Calculations on Li7Mg6Pd6AgSn7 [R3] (wavelength: 633, thickness: 10) with r2SCAN+rVV10 yield a lowest plasma energy ħω_p over all polarisations of 5.33 eV, an E$_p$,mid/E$_p$,max of the three principal plasma energies of 1, a width of the transparency window above the lowest plasmon of 0.00 eV, a reflectance R at λ = 633 nm of 62 %, a −ε$_1$/ε$_2$ at 633 nm of 1.59 and a perceptual lightness L* of 54.
With r2SCAN meta-GGA, we obtain for W$_3$SnO$_9$ [P6/mmm] a lowest plasma energy ħω_p over all polarisations of 2.87 eV, an E$_p$,mid/E$_p$,max of the three principal plasma energies of 0.46, a planar-surface α$_s$ of 54 %, a −ε$_1$/ε$_2$ at 555 nm of 0.00 and a reflectance R at λ = 555 nm of 38 %.
With r2SCAN+rVV10, we obtain for Sr$_3$SbO [Pm$\bar{3}$m] a lowest plasma energy ħω_p over all polarisations of 3.57 eV, an E$_p$,mid/E$_p$,max of the three principal plasma energies of 1, a planar-surface α$_s$ of 58 %, a visible light transmission (VLT) at 10 nm film thickness of 93 %, a −ε$_1$/ε$_2$ at 633 nm of 0.00 and a reflectance R at λ = 633 nm of 9 %.
With r2SCAN meta-GGA, we obtain for Ba8Pb2Sn3Sb3O24 [Pm-3m] (wavelength: 555, thickness: 200) a lowest plasma energy ħω_p over all polarisations of 1.20 eV, an E$_p$,mid/E$_p$,max of the three principal plasma energies of 1, a width of the transparency window above the lowest plasmon of 0.30 eV, a reflectance R at λ = 555 nm of 21 %, a −ε$_1$/ε$_2$ at 555 nm of 0.00 and a perceptual lightness L* of 53.
Calculations on La2BiO2 [I4/mmm] with r2SCAN meta-GGA yield a lowest plasma energy ħω_p over all polarisations of 0.16 eV, an E$_p$,mid/E$_p$,max of the three principal plasma energies of 1, a planar-surface α$_s$ of 52 %, a visible light transmission (VLT) at 10 nm film thickness of 92 %, a −ε$_1$/ε$_2$ at 633 nm of 0.00 and a reflectance R at λ = 633 nm of 39 %.